First-principles data

| Compound | Space group | Case | Theory | Remark | Lowest zone-center optical phonon frequency (negative if imaginary) [cm-1] |
|---|---|---|---|---|---|
| TlBr₂I | C2/m | - | r²SCAN+rVV10 | - | 22.34 |
| RbKLiP | P63mc | - | HISS | doubtful: it relaxed to a cell whose proportions differ from the given one's by over 8% | 33.98 |
| TiGaB | P-6m2 | - | MACE-MPA-0 (machine-learned potential) | - | 141.1 |
| Hg₃Zn₃S₂Te₄ | P3m1 | - | r2SCAN meta-GGA | - | 14.04 |
| TaW₃Mo₄ | Pmmm | -1.5% (100) biaxial strain | HSE06 hybrid DFT | - | 105.0 |
| WMo₂Al | P4₂/mmc | - | PET-OMAD-S (machine-learned potential) | - | 127.2 |
| CdAl₄P₄Te | R3m | under uniaxial strain of -2% in the [112̄0] direction | DFT (PBEsol) | - | 25.94 |
| CdZn₂Te₃ | Cc | -0.75% (001) biaxial strain | DFT (PBEsol) | - | 34.79 |
| Pt4S7Te | R3m | on the lattice of Mo4S7Te | r2SCAN meta-GGA | - | 79.32 |
| Zr₃MoIr₂ | Cmmm | in the unit cell of Ti₃MoIr₂ | PET-MAD-S 1.6 (machine-learned potential) | - | 92.34 |
| BeCdSn₂SbAs₃ | Cm | - | DFT (PBEsol) | - | 49.99 |
| TaCu₃ | P6₃/mmc | - | PET-OMat-S (machine-learned potential) | - | 32.77 |